Computed values

When tetragonal Pd9Pt2Sb (palladium platinum antimonide) in P4/mmm is calculated with r²SCAN, the total DOS at the Fermi energy calculated with SOC is 1.22 per eV per atom.

When tetragonal Sc-Mg-Rh compound Sc4MgRh5 in P4/mmm is calculated with r²SCAN, the L* value is 76, the a* is 3, the colour coordinate b* is 18 and the CIELAB chroma is 18.

We ran r²SCAN+rVV10 on hexagonal S2Se2TiV in P-6m2 (remark: doubtful: it includes the strain energy of another functional's geometry) and found that its formation energy per atom is -1.08 eV per atom.

We ran r²SCAN on tetragonal Ca-Mg compound Ca2Mg in I4/mmm and found that its absolute value of the nuclear quadrupole coupling constant of magnesium is 0.441 MHz and its Mg NQR frequency ν_NQR (highest line) is 0.132 MHz.

We ran HSE on monoclinic O8P2ScV in C2/m and found that its net magnetization is 0.17 μB/atom.

When lithium on the cadmium site (Li_Cd) in rhombohedral CCdN2 in R-3m is calculated with HSE, the (0/-1) defect level above the top of the valence band is 0.09 eV and the (0/-1) defect level below the bottom of the conduction band is 3.54 eV.

We ran r²SCAN+rVV10 on the (312) surface of orthorhombic Ac2BiO2 (actinium bismuth oxide) in Cmce and found that its surface energy is 0.83 J m-2.

We ran r²SCAN+rVV10 on monoclinic BiSnSe (bismuth tin selenide) in Cm and found that its per-atom electron population of the occupied Sn(5p) states is 1.9, its per-atom electron population of the occupied Se(4p) states is 4.5 and its occupied Se 4p band centre relative to EF is -3.47 eV.

We ran GGA-PBEsol on hexagonal Hf4AgZnN2 (hafnium silver zinc nitride) in P-6m2 (remark: without LO-TO splitting) and found that its highest-frequency Γ mode without LO–TO splitting is 545 cm⁻¹.

When tetragonal K2O4S in I4/mmm is calculated with MACE-MPA-0 (machine-learned potential) (remark: doubtful: it relaxed to a cell whose proportions differ from the given one's by over 8%), the formation energy per atom is -1.18 eV per atom. Experiment gives K2O4S (Pnma) a formation enthalpy of -1434 kJ/mol (298 K).

When Tl2TiF6 in P-3m1 is calculated with r²SCAN, the calculated minimum direct band gap with spin-orbit coupling is 4.22 eV.

When monoclinic Cu2Ga2SeTe3 in C2 is calculated with r²SCAN+rVV10, the hole eff. mass (21° from ab-plane normal) is 0.31 mₑ, the hole effective mass along b is 0.52 mₑ and the mh* (21° from a) is 0.76 mₑ.

We ran GGA-PBEsol on tetragonal Fe-Be-Ga compound Fe6BeGa in P4/mmm and found that its net magnetization is 1.47 μB/atom.

When cubic Rb2PbBr6 (rubidium lead bromide) in Fm-3m is calculated with HSE, the calculated lowest direct bandgap is 0.99 eV, the calculated band gap with SOC is 0.92 eV and the calculated minimum direct band gap with spin-orbit coupling is 0.92 eV.

We ran r²SCAN on orthorhombic SrNi2Ge (strontium nickel germanide) in Pmmn and found that its net magnetization is 0.00 μB/atom.

When monolayer MoSi2N4 stacked on monolayer Mo0.75W0.25Te2 is calculated with r²SCAN+rVV10 with HSE06 band edges, the conduction band offset of the top layer with respect to the bottom layer is 0.0284 eV.

When tetragonal Ca-Pd-In compound CaPd4In3 in P4/mmm is calculated with r²SCAN, the hyperbolic bandwidth is 0.00 eV and the average imaginary part of the interband relative permittivity (800–2500 nm) is 13.

When Fe4GeAs3 in Pm is calculated with r²SCAN, the minimum site-exchange energy of two unlike atoms is 0.01 eV.

We ran r²SCAN on rhombohedral Mg-Ni-Al compound MgNi6Al8 in R-3 and found that its formation energy per atom is -0.56 eV per atom.

We ran r²SCAN+rVV10 on trigonal Cl7Sc3Te in P3m1 and found that its effective mass of electrons in the (001) plane is 1.5 mₑ.

We ran r²SCAN+D3(BJ) on a two-dimensional structure of monoclinic ordered MoSe0.5S1.5 in Pm (1 layer) (remark: doubtful) and found that its surface electron affinity χ is 4.44 eV.

We ran r²SCAN on orthorhombic Sr-Ir-In compound SrIr2In5 in Immm and found that its reflectance at 450 nm is 45 %, its reflectance at 550 nm is 59 %, its reflectance at 633 nm is 57 % and its reflectance at 650 nm is 57 %.

We ran r²SCAN+rVV10 on SnSe2 in I-42d (at 300 K) and found that its intragrain lattice thermal conductivity along a for a grain size of 100 nm is 0.87 W/mK, its lattice thermal conductivity along the b axis within a single 100 nm grain is 0.87 W/mK and its intragrain lattice thermal conductivity along c for a grain size of 100 nm is 1.5 W/mK.

When tetragonal Br4ClNbRb2Se in I4mm is calculated with r²SCAN, the relative permittivity εr (electronic contribution, averaged over directions) is 3.795 and the n∞ (orientational average) is 1.948.